DFT results

| compound | space group | system | functional | result | experiment |
|---|---|---|---|---|---|
| ferric hydroxide (Fe(OH)$_{3}$) | No. 173 | - | PET-OMat, harmonic (on a structure that the potential relaxed and DFT didn't) | first phononic band gap edge ratio from a machine-learned interatomic potential (upper/lower, 1 when there is no gap) 1.02; E$_{ZP}$ (ML potential) 167.9 meV/atom; MLIP vibrational entropy S$_{vib}$ at 298 K 88.2 J/(mol K); harmonic vibrational heat capacity at T = 298 K using a machine-learning force field (MLFF) 98.0 J/(mol K) | Fe(OH)3 (amorphous): standard entropy 106.7 J/(mol K); Fe(OH)3 (phase not stated): heat capacity 101.7 J/(mol K) (298 K) |
| potassium thiogallate (KGaS$_{2}$) | No. 15 | - | a learned potential, harmonic, on a structure that the potential relaxed and DFT didn't | first phononic band gap edge ratio from a machine-learned interatomic potential (upper/lower, 1 when there is no gap) 1.38; E$_{ZP}$ (ML potential) 36.4 meV/atom; MLIP vibrational entropy S$_{vib}$ at 298 K 130.4 J/(mol K) | - |
| AsRbSr | No. 166 | element: Sr | a learned potential, harmonic, on a structure that the potential relaxed and DFT didn't | first phononic band gap edge ratio from a machine-learned interatomic potential (upper/lower, 1 when there is no gap) 1.06; E$_{ZP}$ (ML potential) 18.4 meV/atom; MLIP vibrational entropy S$_{vib}$ at 298 K 136.8 J/(mol K); MLIP-predicted mean strontium phonon frequency 107 cm^-1; MLIP-predicted per-axis RMS thermal displacement of Sr atoms at 298 K 0.120 Å | - |
| Ba$_{4}$OSb$_{2}$ | No. 107 | - | a learned potential, harmonic, on a structure that the potential relaxed and DFT didn't | first phononic band gap edge ratio from a machine-learned interatomic potential (upper/lower, 1 when there is no gap) 1.12; E$_{ZP}$ (ML potential) 20.2 meV/atom; MLIP vibrational entropy S$_{vib}$ at 298 K 320.6 J/(mol K) | - |
| BLi$_{4}$N$_{5}$ | No. 123 | - | PET-MAD, harmonic (on a structure that the potential relaxed and DFT didn't) | first phononic band gap edge ratio from a machine-learned interatomic potential (upper/lower, 1 when there is no gap) 1.55; E$_{ZP}$ (ML potential) 98.4 meV/atom; MLIP vibrational entropy S$_{vib}$ at 298 K 154 J/(mol K); harmonic vibrational heat capacity at T = 298 K using a machine-learning force field (MLFF) 166 J/(mol K) | - |
| BePt$_{2}$SiTi$_{2}$ | No. 11 | element: Be | PET-MAD, harmonic (on a structure that the potential relaxed and DFT didn't) | first phononic band gap edge ratio from a machine-learned interatomic potential (upper/lower, 1 when there is no gap) 1.39; E$_{ZP}$ (ML potential) 44.6 meV/atom; MLIP vibrational entropy S$_{vib}$ at 298 K 167.4 J/(mol K); harmonic vibrational heat capacity at T = 298 K using a machine-learning force field (MLFF) 130.8 J/(mol K); MLIP-predicted mean beryllium phonon frequency 478 cm^-1; MLIP-predicted per-axis RMS thermal displacement of Be atoms at 298 K 0.086 Å | - |
| Ca3MgGe3Si2O14 | P321 | - | a learned potential, harmonic, on a structure that the potential relaxed and DFT didn't | first phononic band gap edge ratio from a machine-learned interatomic potential (upper/lower, 1 when there is no gap) 1.09; E$_{ZP}$ (ML potential) 81.0 meV/atom; MLIP vibrational entropy S$_{vib}$ at 298 K 391 J/(mol K) | - |
| potassium germanium bromide (KGeBr$_{3}$) | No. 198 | - | PET-MAD, harmonic (on a structure that the potential relaxed and DFT didn't) | first phononic band gap edge ratio from a machine-learned interatomic potential (upper/lower, 1 when there is no gap) 1.06; E$_{ZP}$ (ML potential) 17.2 meV/atom; MLIP vibrational entropy S$_{vib}$ at 298 K 259.0 J/(mol K); harmonic vibrational heat capacity at T = 298 K using a machine-learning force field (MLFF) 122.0 J/(mol K) | - |